Within DFT-r2SCAN, trigonal Ti3NbIn2N2(10-10) surface (P3m1, No. 156) is found to have an adsorption energy of whole NH3 in r2SCAN of -1.01 eV. Within DFT-r2SCAN, tetragonal La9As5O5(001) surface (P4/n, No. 85) is found to have an adsorption energy of whole NH3 in r2SCAN of -0.71 eV. Within DFT-r2SCAN, monoclinic Dy5SiS5(010) surface (C2/m, No. 12) is found to have an adsorption energy of whole NH3 in r2SCAN of -1.06 eV. tetragonal Hf2GeAs3(001) surface (P-4m2, No. 115) was studied in DFT-r2SCAN, where its adsorption energy of whole NH3 in r2SCAN equals -0.76 eV.